Calculated properties

At the DFT (r2SCAN) level, orthorhombic NbW$_{2}$Si$_{6}$ (C222, No. 21) shows a ħω_p of 2.94 eV, a r.m.s. Fermi speed of 4.59 ×10⁵ m/s, a ρ$_{0}$ × λ of 27.4 ×10⁻¹⁶ Ω m², a smallest intraband plasma frequency of 2.24 eV, a max. plasma freq. of 3.96 eV and a ρ$_{0λ}$ along the best axis of 14.8 ×10⁻¹⁶ Ω m².

At the DFT (r2SCAN) level, tetragonal silver lanthanum molybdate (I$\bar{4}$, No. 82) ((001) plane strained biaxially by +3%, remaining dimensions unchanged) shows a calculated E$_{g}$ (direct) of 3.028 eV.

According to DFT (r2SCAN), tetragonal Ba$_{2}$SbO$_{2}$Se$_{2}$ (I4/mmm, No. 139) has a magnitude of the Sb quadrupole coupling constant of 221 MHz, a highest nuclear quadrupole resonance frequency of antimony of 66.3 MHz, a V$_{zz}$(O) of 12.8 ×10²¹ V/m², an EFG asymmetry (O) of 0.13, a magnitude of the O quadrupole coupling constant of 7.95 MHz and a highest nuclear quadrupole resonance frequency of oxygen of 2.38 MHz.

According to r²SCAN, against HSE06's band edges, interstitial Zn in diamond-cubic Ge (Fd-3m) has a donor ionization energy of 0.54 eV and a depth of the defect's deepest level from the nearer band edge of 0.22 eV.

At the DFT (r2SCAN) level, orthorhombic Tm$_{2}$NiSn$_{6}$ (Cmmm, No. 65) shows a second-order elastic constant C$_{11}$ of 139 GPa, a second-order elastic constant C$_{12}$ of 38.4 GPa, a second-order elastic constant C$_{13}$ of 61.2 GPa, a second-order elastic constant C$_{22}$ of 112 GPa, a second-order elastic constant C$_{23}$ of 37.7 GPa and a second-order elastic constant C$_{33}$ of 123 GPa.

At the HSEsol level, tetragonal AlLa$_{2}$Y (P4/mmm, No. 123) (in the MgLa$_{2}$Y lattice) shows a lowest ω$_{opt}$(Γ) (< 0 if imaginary) of -34.67 cm^-1.

According to r²SCANh, trigonal barium monoaluminate (P$\bar{3}$1m, No. 162) (remark: without LO-TO splitting) has a highest phonon wavenumber at q = 0 (without LO–TO splitting) of 959 cm^-1.

According to r²SCAN+rVV10 with HSE06 band edges, a film of ZnTe (110) [F$\bar{4}$3m] on Ca$_{2}$Si (011) [Pnma] has a valence band offset E$_{v}$(ZnTe) − E$_{v}$(Ca$_{2}$Si) of -0.641 eV and a conduction band offset E$_{c}$(ZnTe) − E$_{c}$(Ca$_{2}$Si) of 0.717 eV.

According to hybrid DFT (HSE06), orthorhombic CsUIrS$_{3}$ (Cmcm, No. 63) has a calculated E$_{g}$ of 0.00 eV.

According to DFT (r2SCAN), Nd2Mn3Cu9As7 (P-6) has a μ$_{net}$ without 4f moments of 4.85 μB per formula unit, a non-4f contribution to the magnetisation of 0.17 T and a P(E$_{F}$) in % without 4f magnetic moments of -6.

At the DFT (r2SCAN) level, tetragonal ordered Hf$_{0.25}$Zr$_{0.75}$Rh (P4/mmm, No. 123) shows a position of the reflectivity dip of 480 nm and a dip reflectance of 32 %.

At the MACE-MPA-0 (machine-learned potential) level, InGa2BP4 (R3m) (on the lattice of InGa2BAs4) (remark: without LO-TO splitting) shows a highest phonon wavenumber at q = 0 (without LO–TO splitting) of 540 cm^-1.

At the hybrid DFT (HSE06) level, an interstitial hydrogen atom in hexagonal zinc(II) sulfide shows a (-/+) transition level above the valence band of 2.23 eV and a (-/+) transition level below the conduction band of 1.21 eV.

In the lab, CaCl2 (Pnnm) shows a band gap of 10.5 eV (single crystal, XPS and quantum yield). At the revPBE level, hydrophilite (calcium chloride) shows a calculated direct gap E$_{g}$^dir of 5.44 eV.

At the r²SCAN+rVV10 level, Rb3ScPu2S6 (C2/m) shows an effective electron mass in the b direction of 14 m0.

According to DFT (r2SCAN), rhombohedral Na$_{4}$BiPu$_{3}$S$_{8}$ (R$\bar{3}$m, No. 166) has a c$_{v}$ at 298 K of 0.293 kJ/(kg K).

At the DFT (r2SCAN) level, Zr2Ag2GeSiAs2 (P-4m2) shows a Zr 4d contribution to N(E$_{F}$) in states per eV per Zr atom of 0.34, an Ag 4d contribution to N(E$_{F}$) in states per eV per Ag atom of 0.022, a Ge 4s contribution to N(E$_{F}$) in states per eV per Ge atom of 0.027, a Ge 4p contribution to N(E$_{F}$) in states per eV per Ge atom of 0.16, a Si 3p contribution to N(E$_{F}$) in states per eV per Si atom of 0.18 and an As 4s contribution to N(E$_{F}$) in states per eV per As atom of 0.004.

At the hybrid DFT (HSE06) level, ZnTiMoO6 (R3) shows an electronic dielectric constant of 4.51, a frequency of the lowest Γ-point optical mode of 148 cm^-1 and a wavenumber of the highest vibrational mode at the Brillouin zone center with TO–LO splitting of 908 cm^-1.

According to DFT (r2SCAN), tetragonal Ta$_{3}$W$_{2}$Mo (P4/mmm, No. 123) has a ħω_p of 7.35 eV, a r.m.s. Fermi speed of 6.92 ×10⁵ m/s, a ρ$_{0}$ × λ of 7.26 ×10⁻¹⁶ Ω m², a smallest intraband plasma frequency of 6.48 eV, a max. plasma freq. of 7.74 eV and a ρ$_{0λ}$ along the best axis of 6.45 ×10⁻¹⁶ Ω m².

At the DFT-PBEsol level, tetragonal Ti$_{4}$RuPd (P4/mmm, No. 123) (ε$_{biax}$ = -2% in the (001) plane) shows a lowest ω$_{opt}$(Γ) (< 0 if imaginary) of 105.5 cm^-1.

At the r²SCAN with HSE06 band edges level, an interstitial titanium atom in zincblende gallium(III) arsenide (remark: further charges may be stable) shows a PL band width W(300 K) for electron capture by the +2 state of 0.18 eV.

According to DFT (r2SCAN), orthorhombic Sc$_{2}$HfCo$_{2}$ (Cmmm, No. 65) has a V$_{zz}$(Sc) of 0.88 ×10²¹ V/m², an EFG asymmetry (Sc) of 0.92, a magnitude of the Sc quadrupole coupling constant of 4.68 MHz, a highest nuclear quadrupole resonance frequency of scandium of 0.911 MHz, a V$_{zz}$(Hf) of -1.36 ×10²¹ V/m² and an EFG asymmetry (Hf) of 0.11.

At the hybrid DFT (HSE06) level, tetragonal zircon bismuth orthovanadate shows a calculated E$_{g}$ (direct) of 3.746 eV.

At the hybrid DFT (HSE06) level, monoclinic K$_{2}$Sr$_{2}$NpO$_{6}$ (C2/m, No. 12) shows a calculated direct gap E$_{g}$^dir of 4.36 eV.

According to DFT (r2SCAN), Sr2LaAg (P4mm) has a J$_{s}$ of 0.049 T and a spin polarization at the Fermi level of 8 %.

At the HSE06 + SOC level, the AlAsP (P content 25%)/Zn$_{0.0625}$Mg$_{0.9375}$S$_{0.5}$Se$_{0.5}$ interface on a (110) In$_{0.0625}$Al$_{0.9375}$As substrate shows a valence band offset E$_{v}$(AlAs$_{0.75}$P$_{0.25}$) − E$_{v}$(Zn$_{0.0625}$Mg$_{0.9375}$S$_{0.5}$Se$_{0.5}$) of 1.632 eV, a calculated energy gap of AlAs$_{0.75}$P$_{0.25}$ of 1.948 eV and a calculated energy gap of Zn$_{0.0625}$Mg$_{0.9375}$S$_{0.5}$Se$_{0.5}$ of 3.762 eV.

According to HISS, Te substituting for Se in Sc5Se4 (I4/m) (1 in 12) has a density of electronic states g(E) within roughly 0.4 eV on either side of the Fermi level of 0.619 states/eV per atom.

According to r²SCAN+rVV10, CsLa2CuTeS3 (Cmcm) has a m*$_{h}$,a of 2.0 m0, an effective hole mass along the crystallographic c axis of 3.1 m0 and a hole effective mass along b of 17 m0.

According to DFT (r2SCAN), tetragonal LaIrC (P4$_{2}$/mmc, No. 131) has an average volume of lanthanum atoms by Bader partitioning of 20.3 Å³, an average volume of iridium atoms by Bader partitioning of 24.8 Å³ and an average volume of carbon atoms by Bader partitioning of 12.2 Å³.

According to PET-OMAD-S (machine-learned potential), cubic ScHfZn$_{2}$ (Fm$\bar{3}$m, No. 225) has a longitudinal sound speed in the polycrystalline material of 4.334 km/s, a shear sound speed (polycrystalline) of 2.331 km/s and a Debye temperature (elastic) of 297.8 K.

At the hybrid DFT (HSE06) level, orthorhombic ordered In$_{0.25}$Ga$_{0.25}$Al$_{0.5}$Sb (P222, No. 16) ([010], [100] shear strain component = +2.25%) shows a density of electronic states g(E) within roughly 0.2 eV on either side of the Fermi level of 0.303 states/eV per atom.

At the DFT (r2SCAN) level, tetragonal BaAuZnGa$_{2}$ (I$\bar{4}$m2, No. 119) shows a real part of the dielectric function at 633 nm of -1.8 and an optical dielectric constant (imaginary part, 633 nm) of 20.